Simulation summary

According to r2SCAN meta-GGA, half-Heusler ZrCoBi (remark: signs depend on the cell's orientation) has an optical-phonon contribution to the Pockels tensor element r41 of -1.21 pm/V.

At the r2SCAN and r2SCAN+rVV10 level, tetragonal Na2CdSnS4 (#82) (remark: signs depend on the cell's orientation) shows an optical-phonon contribution to the Pockels tensor element r41 of -0.34 pm/V, an optical-phonon contribution to the Pockels tensor element r63 of -0.08 pm/V, an optical-phonon contribution to the Pockels tensor element r13 of 0.55 pm/V and an optical-phonon contribution to the Pockels tensor element r51 of 0.38 pm/V.

At the r2SCAN meta-GGA level, ferroelectric Sn2P2S6 (remark: signs depend on the cell's orientation) shows an optical-phonon contribution to the Pockels tensor element r21 of -28.9 pm/V, an optical-phonon contribution to the Pockels tensor element r51 of 10.1 pm/V, an optical-phonon contribution to the Pockels tensor element r33 of 5.82 pm/V, an optical-phonon contribution to the Pockels tensor element r42 of 6.21 pm/V, an optical-phonon contribution to the Pockels tensor element r62 of -4.36 pm/V and an optical-phonon contribution to the Pockels tensor element r31 of -3.50 pm/V.

According to r2SCAN and r2SCAN+rVV10, cubic Cd4Te3Se (#215) (remark: signs depend on the cell's orientation) has an optical-phonon contribution to the Pockels tensor element r41 of 0.65 pm/V.

At the r2SCAN and r2SCAN+rVV10 level, MgInGaSe4 (I-4) (remark: signs depend on the cell's orientation) shows an optical-phonon contribution to the Pockels tensor element r41 of 0.76 pm/V, an optical-phonon contribution to the Pockels tensor element r63 of 0.07 pm/V, an optical-phonon contribution to the Pockels tensor element r13 of 0.24 pm/V and an optical-phonon contribution to the Pockels tensor element r51 of -0.05 pm/V.

According to r2SCAN meta-GGA, tetragonal NaI3O8 (#81) (remark: signs depend on the cell's orientation) has an optical-phonon contribution to the Pockels tensor element r41 of -15.4 pm/V, an optical-phonon contribution to the Pockels tensor element r51 of -5.74 pm/V, an optical-phonon contribution to the Pockels tensor element r63 of -2.17 pm/V and an optical-phonon contribution to the Pockels tensor element r13 of -1.73 pm/V.

At the r2SCAN meta-GGA level, rhombohedral ScSbO3 (#160) (remark: signs depend on the cell's orientation) shows an optical-phonon contribution to the Pockels tensor element r33 of -4.67 pm/V, an optical-phonon contribution to the Pockels tensor element r22 of -2.39 pm/V, an optical-phonon contribution to the Pockels tensor element r51 of -1.16 pm/V and an optical-phonon contribution to the Pockels tensor element r13 of -1.17 pm/V.

At the r2SCAN meta-GGA level, La2GeWO8 (I-4) (remark: signs depend on the cell's orientation) shows an optical-phonon contribution to the Pockels tensor element r63 of -3.38 pm/V, an optical-phonon contribution to the Pockels tensor element r41 of -3.06 pm/V, an optical-phonon contribution to the Pockels tensor element r13 of -1.38 pm/V and an optical-phonon contribution to the Pockels tensor element r51 of -0.56 pm/V.

According to r2SCAN and r2SCAN+rVV10, Mg3ZnSe4 (P-43m) (remark: signs depend on the cell's orientation) has an optical-phonon contribution to the Pockels tensor element r41 of 0.37 pm/V.

According to r2SCAN meta-GGA, triclinic Bi2O2(SO3) (#1) (remark: signs depend on the cell's orientation) has an optical-phonon contribution to the Pockels tensor element r22 of 10.1 pm/V, an optical-phonon contribution to the Pockels tensor element r31 of -9.24 pm/V, an optical-phonon contribution to the Pockels tensor element r21 of -6.53 pm/V, an optical-phonon contribution to the Pockels tensor element r11 of -5.44 pm/V, an optical-phonon contribution to the Pockels tensor element r51 of 5.07 pm/V and an optical-phonon contribution to the Pockels tensor element r61 of 3.84 pm/V.

At the r2SCAN meta-GGA level, Sr2Al2O5 (Ima2) (remark: signs depend on the cell's orientation) shows an optical-phonon contribution to the Pockels tensor element r33 of -0.82 pm/V, an optical-phonon contribution to the Pockels tensor element r51 of -0.71 pm/V, an optical-phonon contribution to the Pockels tensor element r13 of 0.27 pm/V, an optical-phonon contribution to the Pockels tensor element r42 of 0.09 pm/V and an optical-phonon contribution to the Pockels tensor element r23 of -0.22 pm/V.

At the r2SCAN meta-GGA level, monoclinic Pb2TiO(SeO3)2ClF (#4) (remark: signs depend on the cell's orientation) shows an optical-phonon contribution to the Pockels tensor element r22 of -15.6 pm/V, an optical-phonon contribution to the Pockels tensor element r32 of -5.47 pm/V, an optical-phonon contribution to the Pockels tensor element r12 of -2.72 pm/V, an optical-phonon contribution to the Pockels tensor element r52 of 1.34 pm/V, an optical-phonon contribution to the Pockels tensor element r43 of -0.93 pm/V and an optical-phonon contribution to the Pockels tensor element r41 of 0.79 pm/V.

At the r2SCAN meta-GGA level, sinoite (Si2ON2) (remark: signs depend on the cell's orientation) shows an optical-phonon contribution to the Pockels tensor element r23 of -0.19 pm/V, an optical-phonon contribution to the Pockels tensor element r51 of 0.05 pm/V and an optical-phonon contribution to the Pockels tensor element r13 of 0.15 pm/V.

According to r2SCAN meta-GGA, monoclinic Pb3ZrTi2O9 (#8) (remark: signs depend on the cell's orientation) has an optical-phonon contribution to the Pockels tensor element r13 of -26.9 pm/V, an optical-phonon contribution to the Pockels tensor element r62 of -21.7 pm/V, an optical-phonon contribution to the Pockels tensor element r33 of 18.7 pm/V, an optical-phonon contribution to the Pockels tensor element r53 of -17.2 pm/V, an optical-phonon contribution to the Pockels tensor element r11 of -16.1 pm/V and an optical-phonon contribution to the Pockels tensor element r42 of 12.0 pm/V.

At the r2SCAN meta-GGA level, orthorhombic ZnGaON (#26) (remark: signs depend on the cell's orientation) shows an optical-phonon contribution to the Pockels tensor element r13 of 1.16 pm/V, an optical-phonon contribution to the Pockels tensor element r51 of 0.37 pm/V, an optical-phonon contribution to the Pockels tensor element r33 of 0.51 pm/V, an optical-phonon contribution to the Pockels tensor element r23 of 0.44 pm/V and an optical-phonon contribution to the Pockels tensor element r42 of 0.11 pm/V.

At the r2SCAN meta-GGA level, Al10Si2O19 (Pm) (remark: signs depend on the cell's orientation) shows an optical-phonon contribution to the Pockels tensor element r33 of -0.64 pm/V, an optical-phonon contribution to the Pockels tensor element r42 of 0.18 pm/V, an optical-phonon contribution to the Pockels tensor element r53 of 0.17 pm/V, an optical-phonon contribution to the Pockels tensor element r31 of 0.14 pm/V, an optical-phonon contribution to the Pockels tensor element r13 of -0.20 pm/V and an optical-phonon contribution to the Pockels tensor element r62 of -0.10 pm/V.